Simulation summary

crystal  symmetry  functional  remark  result
Ir6 Ni1 Ru1  P4/mmm  SevenNet-0 (machine-learned potential)  -  conventional cell volume (Z = 1) 112.7 Å³
O5 Sb1 V1  C2/c  r2SCAN  -  conventional cell volume 403.2 Å³; number of atoms in the cell 28
C3 Ir1 N1 P2 Sr3  Pm  r2SCAN  -  conventional cell volume 433.8 Å³; number of atoms in the cell 20
ordered IrIn0.5Ga0.5  P4/mmm  MACE-MPA-0 (machine-learned potential)  -  conventional cell volume (4 atoms) 62.54 Å³
TaWTiRu  F-43m  PET-OMAD-S (machine-learned potential)  -  conventional cell volume 244.9 Å³; number of atoms in the cell 16
Ca1 Cr1 O1 Se1  Pmn21  SevenNet-l3i5 (machine-learned potential)  doubtful: it relaxed to a cell whose proportions differ from the given one's by over 8%  conventional cell volume 170.8 Å³; number of atoms in the cell 8; volume per atom 21.36 Å³
H4 Ra4 S1 Te1  Cmmm  r2SCAN  -  conventional cell volume 552.6 Å³; number of formula units Z 2
Al2 Pb1 S4  I422  PBEsol  -  conventional cell volume (14 atoms) 313.6 Å³
Hf2 In1 Rh5  Pbam  r2SCAN  -  conventional cell volume 252.5 Å³; number of formula units Z 2
rock-salt strontium selenide  Fm-3m  PBE+D3(BJ)  -  conventional cell volume (Z = 4) 243.6 Å³
AgHgAuS2  P21/m  r2SCAN+rVV10  -  conventional cell volume (10 atoms) 228.8 Å³
Al4 Ga1 Sb5  Imm2  PBEsol  -  conventional cell volume 583.9 Å³; number of formula units Z 2
ordered Ba0.5Ca0.5Sn3  P4/mmm  LDA  -  conventional cell volume (8 atoms) 212.5 Å³; volume per atom 26.56 Å³
Cs2 F6 K1 La1  P21/c  r2SCAN  -  conventional cell volume (Z = 2) 453.8 Å³
Co8 Ge1  I4/mmm  r2SCAN  -  conventional cell volume (18 atoms) 200.7 Å³; volume per atom 11.15 Å³
K2AuSb  Cmcm  r2SCAN+rVV10  -  conventional cell volume (16 atoms) 525.6 Å³; volume per atom 32.85 Å³
As1 Ga2 Sb1  Pna21  r2SCAN+rVV10  -  conventional cell volume 404.8 Å³; number of formula units Z 4
C11b molybdenum disilicide  -  CHGNet 0.3.0 (machine-learned potential)  -  conventional cell volume (Z = 2) 81.54 Å³; volume per atom 13.59 Å³
Al1 Mo3 Nb3 Ta1  R3  PBEsol  -  conventional cell volume (hexagonal axes) 394.3 Å³; number of formula units Z 3
AgIrO3  Pn-3  r2SCAN  -  conventional cell volume 772.2 Å³; number of formula units Z 12; volume per atom 12.87 Å³
Ag1 Cu2 Ru1  Pmm2  HSE06  -  conventional cell volume 55.34 Å³; number of formula units Z 1; volume per atom 13.83 Å³
Al1 Ga1 In2 Se4  P1  r2SCAN0  -  conventional cell volume 224.6 Å³; number of formula units Z 1
Pb9 Si7  Cm  PBEsol  -  conventional cell volume (Z = 2) 983.5 Å³
Mg2 Sr3 Zn7  C2/m  PBEsol  -  conventional cell volume (Z = 2) 506.2 Å³
Al2 Co1 Ir2 Mn1 Zr2  P-4m2  MACE-MPA-0 (machine-learned potential)  -  conventional cell volume 123.5 Å³; number of formula units Z 1; volume per atom 15.44 Å³
MgRhSi  P4/nmm  r2SCAN  -  conventional cell volume 97.68 Å³; number of atoms in the cell 6; volume per atom 16.28 Å³
cubic perovskite caesium cadmium bromide  -  PET-OMat-S (machine-learned potential)  -  conventional cell volume 177.6 Å³; number of atoms in the cell 5
ordered Mg0.5Zn0.5Sb2  F222  r2SCAN  -  conventional cell volume (24 atoms) 706.8 Å³; volume per atom 29.45 Å³
Ca1 Pt1 Si1  P213  BEEF-vdW  -  conventional cell volume 262.4 Å³; number of formula units Z 4
Mo1 Nb1 Se8 W2  Imm2  LDA  -  conventional cell volume 474.2 Å³; number of atoms in the cell 24
hcp magnesium metal  -  PET-OMAD-S (machine-learned potential)  -  conventional cell volume (2 atoms) 44.83 Å³
ordered W0.75Mo0.25S1.75Te0.25  P3m1  rev-vdW-DF2  -  conventional cell volume (12 atoms) 225.2 Å³